DFT results

HSE06 gives Mg6ZrO8 (space group Fm-3m, #225) a calculated band gap of 6.21 eV.

r²SCAN predicts that Ti7Sn3H2 (space group Cmmm) (remark: the magnetic order is undecided) has a largest atomic moment of 0.51 μB, a magnetisation of 0.00 T, a size of the spin polarisation at Fermi level of 0.00 % and a lead of parallel spins over the best other order of -3 meV per magnetic atom.

r2SCAN + SOC predicts that Rb5GeP3 (space group Pnma, #62) has a valence spin splitting of 0.00 meV, a valence spin splitting coefficient α of 0.00 eV Å, a conduction spin splitting of 0.00 meV and a conduction spin splitting coefficient α of 0.00 eV Å.

r²SCAN predicts that Gd2Rh2Cd (space group Immm) has a reflectance (450 nm) of 48 %, a reflectance (550 nm) of 47 %, a reflectance (633 nm) of 48 % and a reflectance (650 nm) of 49 %.